DFT results

K2PdCl4 (P4/mmm) was studied in r2SCAN+rVV10, where its net spin moment equals 0.00 μB per atom.